DFT results

r2SCAN+U gives CoMg5O6 (C2/m, #12) a stiffness coefficient c11 of 347 GPa, a stiffness coefficient c12 of 91.0 GPa, a stiffness coefficient c13 of 75.6 GPa, a stiffness coefficient c22 of 346 GPa, a stiffness coefficient c23 of 76.3 GPa and a stiffness coefficient c33 of 360 GPa.
PET-OMat-S (machine-learned potential) gives Bi2Sc2Rb2S (I4/mmm, #139) (remark: without LO-TO splitting) a top zone-centre optical mode of 367 1/cm.
HSE predicts that Cr2Ba3O8 (C2, #5) has a size of the largest magnetic moment inside any chromium atomic sphere of 0.77 μ_B.
r²SCAN gives Mg3Ag6Ga2 (C2/m) a zz component of the Ga electric-field-gradient tensor in its principal axis system of 5.59 ×10²¹ V/m², an EFG asymmetry (Ga) of 0.41, an absolute value of eQV_zz/h at the gallium nucleus of 23.1 MHz and a highest zero-field quadrupole resonance frequency of the Ga nuclei of 11.9 MHz.
r2SCAN+U predicts that ScCoSr2O5 (P21, #4) has an avg. Bader charge (Sr) of 1.59 e, an avg. Bader charge (Co) of 1.56 e, an avg. Bader charge (Sc) of 2.04 e and an avg. Bader charge (O) of -1.35 e.
HSE06 with spin–orbit coupling predicts that chalcopyrite SnZnAs2 has an intrinsic conductivity normalised by the relaxation time τ at 600 K of 0.0030 ×10¹⁸ per Ω m s and an intrinsic conductivity normalised by the relaxation time τ at 900 K of 0.054 ×10¹⁸ per Ω m s.
r2SCAN+rVV10 predicts that MgCe3K3S8 (R-3m, #166) has a N(EF) of 0.91 per eV per atom.
r²SCAN predicts that Pt2RhMg3Y3 (P-62m, #189) (remark: metallic, and in good metals electrons carry most of the heat) has a Pugh's ratio B/G of 3.07, a P-wave velocity VP of 4.19 km/s, a speed of sound (transverse waves) of 1.99 km/s, a Debye sound velocity vD of 2.24 km/s, a Debye temperature TD of 242 K and a minimum lattice thermal conductivity κ_min of 0.60 W m⁻¹ K⁻¹.
r²SCAN gives AuAgZr6 (Pm-3, #200) an intensity reflection coefficient at 450 nm of 58 %, an intensity reflection coefficient at 550 nm of 70 %, an intensity reflection coefficient at 633 nm of 70 % and an intensity reflection coefficient at 650 nm of 71 %.
r²SCAN predicts that Sc2HfFe9 (R-3m) has an absolute value of eQV_zz/h at the hafnium nucleus of 1557 MHz and a highest zero-field quadrupole resonance frequency of the Hf nuclei of 334 MHz.
r2SCAN+rVV10 with HSE06 band edges predicts that a Hg monovacancy in Cd3HgSe4 (P-43m, #215) has a ZPL energy for electron capture by the -1 charge state of 0.50 eV, a Franck–Condon shift for electron capture at charge -1 of 0.49 eV, an average phonon energy for electron capture in charge state -1 of 11 meV, a lower limit of the Huang-Rhys parameter for electron capture at q = -1 of 43.3 and a classical electron capture barrier ΔEb (initial charge -1) of 0.00 eV.
HSE gives Rb2TlCuF6 (Fm-3m) a size of the largest magnetic moment inside any copper atomic sphere of 0.82 μ_B and a size of the largest magnetic moment inside any thallium atomic sphere of 0.19 μ_B.